Computed values

r²SCAN run on Ag3Cl2F3 (Cm) finished: electronic density of states at the Fermi level N(EF) = 0.40 per eV per atom
r²SCAN run on LaYAu4 (P4/mmm) finished: electronic density of states at the Fermi level N(EF) = 0.45 per eV per atom
r²SCAN run on Sc3As2P (P-3m1) finished: electronic density of states at the Fermi level N(EF) = 0.11 per eV per atom
r²SCAN run on Cr3PtN (P-4m2) finished: electronic density of states at the Fermi level N(EF) = 0.74 per eV per atom
r²SCAN run on VWAs4 (Cm) finished: electronic density of states at the Fermi level N(EF) = 0.27 per eV per atom
r²SCAN run on Ba2LaPt (P4/nmm) finished: electronic density of states at the Fermi level N(EF) = 0.55 per eV per atom
r²SCAN+U run on CaCuMg6O8 (P4/mmm) finished: electronic density of states at the Fermi level N(EF) = 0.040 per eV per atom
r²SCAN+rVV10 run on Y8SnSb5 (I-4) finished: electronic density of states at the Fermi level N(EF) = 0.57 per eV per atom
r²SCAN run on La3RhIn5 (P-62m) finished: electronic density of states at the Fermi level N(EF) = 0.47 per eV per atom
r²SCAN run on Mg2NiSi (P63/mmc) finished: electronic density of states at the Fermi level N(EF) = 0.36 per eV per atom
r²SCAN run on Hf2AuC (P63/mmc) finished: electronic density of states at the Fermi level N(EF) = 0.74 per eV per atom
r²SCAN run on Zr2Au2Ga3 (Cmcm) finished: electronic density of states at the Fermi level N(EF) = 0.37 per eV per atom
r²SCAN+rVV10 run on Ca2LaSb2 (P-3m1) finished: electronic density of states at the Fermi level N(EF) = 0.68 per eV per atom
r²SCAN+rVV10 run on V2CTe2 (R-3m) finished: electronic density of states at the Fermi level N(EF) = 0.42 per eV per atom
r²SCAN run on Ba2AuZn4Ge3 (P-4m2) finished: electronic density of states at the Fermi level N(EF) = 0.34 per eV per atom
r²SCAN run on La2Au2Ge3 (Cmcm) finished: electronic density of states at the Fermi level N(EF) = 0.25 per eV per atom